Computed values

Ba₇H₁₂Cl₂ (space group #174) / r²SCAN shifted to the HSE06 gap / onset of direct absorption at 1 per μm: 4.50 eV / calculated onset above band gap: 0.04 eV / onset of direct absorption at 10 per μm: 4.96 eV / direct absorption at 589 nm: 0.00 per μm / efficiency of an ideal solar cell 0.5 μm thick by direct absorption: 0.0 %
a-Y₀.₈Si₀.₂O₁.₆ on InGaSb₂ / r²SCAN with hybrid band edges (remark: a learned potential made the glass; this method failed its lab check) / electron barrier: 3.152 eV / hole barrier: 2.999 eV
Ir5CuAl4 (space group P4/mmm) / optB88-vdW / density of states within about 0.2 eV of the Fermi level: 0.262 states/eV per atom
magnesium antimonate (space group #162) / r2SCAN (remark: doubtful) / hole mass (harmonic mean over directions): 3.088 m_e
La₃Mg₂Ag (space group #65) / r2SCAN / electrons per atom (filled shells, La 5d): 2.6 / band centre from the Fermi level (filled shells, La 5d): -1.27 eV / electrons per atom (filled shells, La 4f): 0.1 / band centre from the Fermi level (filled shells, La 4f): -0.85 eV / electrons per atom (filled shells, Ag 4d): 9.7 / band centre from the Fermi level (filled shells, Ag 4d): -5.01 eV
ZrNi₄Al₃ (space group #166) / r2SCAN (remark: metallic, and in good metals electrons carry most of the heat) / bulk over shear modulus: 2.32 / longitudinal sound speed: 6.20 km/s / transverse sound speed: 3.24 km/s / mean sound speed: 3.63 km/s / Debye temperature: 457 K / minimum lattice thermal conductivity: 1.3 W/(m K)
ordered Mg₀.₅Hg₀.₅Se (space group #31) / HSE06 / calculated band gap: 1.32 eV
HgSn2As2 (space group R-3m) / r²SCAN+rVV10 / plasma frequency along a: 5.77 eV / plasma frequency along b: 5.77 eV / plasma frequency along c: 4.32 eV / highest plasma frequency of any direction: 5.77 eV
LaAg₂In (space group #194) / r2SCAN / absorption of a small sphere in water (400 to 700 nm): 23 μm²/μm³ / absorption of a small sphere in water (700 to 1350 nm): 7.4 μm²/μm³
rutile chromium(IV) oxide (space group #136) / PBE+U / magnetic moment: 0.67 μB per atom; vs experiment: saturation moment per atom 0.69 μB (low-temperature saturation value)
I4/mmm Pt2Si(101) on I4/mmm Ba4As2O(001) / r²SCAN+rVV10 / shortest distance across: 2.61 Å / interface dipole: 2.45 eV
sodium uranate(V) (space group #221) / r²SCANh / magnetic moment: 0.20 μB per atom
Ti₃Ni₄Zn(0001) surface (space group #166), half a layer of Zn termination above Ni / r2SCAN / work function: 4.63 eV
TaVGeC (space group #186) / r2SCAN / wavelength (dip in reflectance): 620 nm / reflectance (dip in reflectance): 46 %
Pb<sub>2</sub>Ti<sub>3</sub>O<sub>8</sub> (space group C2/m), Sm incorporated on the Pb sublattice, at the allowed chemical potentials that minimize its formation energy / r²SCAN+rVV10 with HSE06 band edges (remark: further charges may be stable) / formation energy with Fermi level at valence band top (charge +1): -1.53 eV
MgPtF6 (space group R-3) / r2SCAN / volume: 12.2 Å³ per atom